At the r2SCAN+rVV10 level, the tetragonal ZrAl3 (001)/hexagonal InN (10-10) interface shows a shortest distance across of 1.89 Å and an interface dipole of -0.159 eV.
At the r2SCAN+rVV10 level, C18H10N2SSe (Pmn2_1) shows an electrons per atom (filled shells, Se 4p) of 3.9, a band centre from the valence band top (filled shells, Se 4p) of -2.97 eV, an electrons per atom (filled shells, S 3p) of 3.9 and a band centre from the valence band top (filled shells, S 3p) of -3.47 eV.
According to r2SCAN+rVV10, C16H20Fe4MoN4O20 (I-42m) has a density of 2.32 g/cm³.
According to PET-OMAD-S (machine-learned potential), MoPt2-type VNi2 (-2.4% (001) biaxial strain, out-of-plane dimension fixed) has an energy relative to the unstrained cell of 22.18 meV/atom and a mean in-plane stress, positive in tension of -14.10 GPa.
At the LDA level, ditantalum silicide (P-3m1) shows a volume of 16.8 Å³ per atom.
At the r2SCAN level, B2 Cr1 Ti1 (Amm2) shows a bulk modulus of 262 GPa.
According to r2SCAN+U, the (001) face of Cd2 Mn3 O8 (C2/m) (terminated by O over O and 2 Mn, from the bulk band edges) has a surface ionization energy of 6.91 eV.
At the r2SCAN level, Ag2 Ge1 S3 (P2_1/c) shows an electron effective mass of 0.22 electron masses.